Computed values

r2SCAN+U predicts that FeIn₂PuO₈ (space group #65) has an effective mass of electrons along the crystallographic c axis of 1.9 m_0, a me*[100] of 4.4 m_0 and an electron effective mass along b of 6.0 m_0. r2SCAN+rVV10 gives FrCuThS₃ (space group #63) a me*[100] of 0.54 m_0, an effective mass of electrons along the crystallographic c axis of 1.7 m_0 and an electron effective mass along b of 1.7 m_0. r2SCAN+rVV10 predicts that ordered TlBr₀.₂₅Cl₀.₇₅ (space group #47) has an effective mass of electrons along the crystallographic c axis of 0.24 m_0, an electron effective mass along b of 0.24 m_0 and a me*[100] of 0.30 m_0. r2SCAN+U gives Ni3PoO6 (space group R3) an electron eff. mass (ab plane) of 0.41 m_0 and an effective mass of electrons along the crystallographic c axis of 0.39 m_0. r2SCAN+rVV10 gives ordered Rb₀.₅Li₀.₅PuSe₂ (space group #63) a me*[100] of 5.2 m_0 and an effective mass of electrons along the crystallographic c axis of 31 m_0. r2SCAN+rVV10 predicts that CuPS₄ (space group #15) has a me*[100] of 0.87 m_0, an electron effective mass along b of 1.7 m_0 and an effective electron mass along c* of 6.2 m_0. r2SCAN gives LaAgO₃ (space group #57) an effective mass of electrons along the crystallographic c axis of 1.5 m_0, a me*[100] of 4.5 m_0 and an electron effective mass along b of 21 m_0. r2SCAN+rVV10 predicts that SrAg₂TeSe (space group #156) has an electron eff. mass (ab plane) of 0.17 m_0 and an effective mass of electrons along the crystallographic c axis of 0.15 m_0. r2SCAN gives Cs₃Hg₂F₇ (space group #139) an electron eff. mass (ab plane) of 0.48 m_0 and an effective mass of electrons along the crystallographic c axis of 0.80 m_0. r2SCAN+rVV10 predicts that YAuSnTe₃ (space group #11) has an effective electron mass at 7° to the a direction of 0.65 m_0 and an electron mass transverse to that direction of 0.44 m_0. r2SCAN+rVV10 gives Sr3BiAs (space group Pmmn) a me*[100] of 0.37 m_0, an effective mass of electrons along the crystallographic c axis of 0.62 m_0 and an electron effective mass along b of 0.75 m_0. r2SCAN+U gives Zn2MnWO6 (space group P21/c) an effective electron mass at 7° to the a direction of 1.4 m_0, an electron m* at 7° relative to the a–b plane normal of 2.3 m_0 and an electron effective mass along b of 2.7 m_0. r2SCAN gives La₂ScCrS₆ (space group #14) an electron effective mass along b of 0.73 m_0, a me*[100] of 0.82 m_0 and an effective electron mass along c* of 2.3 m_0. r2SCAN gives Na₂CuAs (space group #63) an effective mass of electrons along the crystallographic c axis of 0.13 m_0, an electron effective mass along b of 0.79 m_0 and a me*[100] of 1.0 m_0. r2SCAN predicts that KAuO (space group #139) has an electron eff. mass (ab plane) of 0.45 m_0 and an effective mass of electrons along the crystallographic c axis of 1.3 m_0. r2SCAN+rVV10 gives ordered Mg₀.₄Cd₀.₂Zn₀.₄Te (space group #119) an electron eff. mass (ab plane) of 0.15 m_0 and an effective mass of electrons along the crystallographic c axis of 0.18 m_0. r2SCAN+U gives manganese gallate (MnGa₂O₄) (space group #74) a me*[100] of 0.26 m_0, an effective mass of electrons along the crystallographic c axis of 0.28 m_0 and an electron effective mass along b of 0.29 m_0. r2SCAN+rVV10 gives TlMg₂In₂Cl₇ (space group #12) an effective electron mass at 8° to the a direction of 0.36 m_0, an electron effective mass along b of 0.53 m_0 and an electron m* at 8° relative to the a–b plane normal of 1.9 m_0. r2SCAN gives Na₂HgGaF₈ (space group #65) a me*[100] of 17 m_0 and an effective mass of electrons along the crystallographic c axis of 22 m_0. r2SCAN+rVV10 predicts that ordered RbSr₀.₅Ca₀.₅As (space group #115) has an electron eff. mass (ab plane) of 0.23 m_0 and an effective mass of electrons along the crystallographic c axis of 0.33 m_0. r2SCAN+rVV10 predicts that Ag2PbPuBr8 (space group P-1) has an effective electron mass at 10° to the c direction of 13 m_0 and a conduction-band effective mass at 27° from [11̄0] of 46 m_0. r2SCAN gives Ag2Sc2NpS6 (space group C2/m) an electron effective mass along b of 2.8 m_0, a me* at 2° from the (100) plane normal of 7.4 m_0 and an effective electron mass at 2° to the c direction of 14 m_0. r2SCAN gives Rb₂PbPu₃O₁₂ (space group #166) an electron eff. mass (ab plane) of 7.0 m_0. r2SCAN+rVV10 gives Cs₂TlSb₂Cl₉ (space group #164) an electron eff. mass (ab plane) of 0.79 m_0 and an effective mass of electrons along the crystallographic c axis of 0.62 m_0. r2SCAN gives Cs₃Ag₂PdF₉ (space group #164) an electron eff. mass (ab plane) of 0.76 m_0 and an effective mass of electrons along the crystallographic c axis of 1.8 m_0. r2SCAN+rVV10 gives SnH5C2PO3 (space group Cc) a conduction-band effective mass at 22° from [101̄] of 0.83 m_0, a conduction-band effective mass at 3° from [101] of 1.0 m_0 and an electron effective mass along b of 45 m_0. r2SCAN+rVV10 predicts that 4H-cadmium bromide has an electron eff. mass (ab plane) of 0.28 m_0 and an effective mass of electrons along the crystallographic c axis of 0.31 m_0. r2SCAN+rVV10 gives MnS₆F₂ (space group #12) an electron effective mass along b of 0.61 m_0, a me* along [101] of 1.1 m_0 and an electron m* at 21° relative to the a–b plane normal of 2.9 m_0. r2SCAN+rVV10 predicts that C₁₃H₁₅NO₄ (space group #2) has a conduction-band effective mass at 21° from [011] of 7.7 m_0, a conduction-band effective mass at 15° from [111̄] of 23 m_0 and a conduction-band effective mass at 16° from [101] of 26 m_0. r2SCAN gives Rb2CoAgH6 (space group P-3m1) an electron eff. mass (ab plane) of 1.5 m_0 and an effective mass of electrons along the crystallographic c axis of 0.60 m_0. r2SCAN gives Ac₃CrN₅ (space group #140) an electron eff. mass (ab plane) of 0.69 m_0 and an effective mass of electrons along the crystallographic c axis of 5.3 m_0. r2SCAN+rVV10 gives CsRb₂AgS₂ (space group #58) a me*[100] of 0.36 m_0, an electron effective mass along b of 0.54 m_0 and an effective mass of electrons along the crystallographic c axis of 0.71 m_0.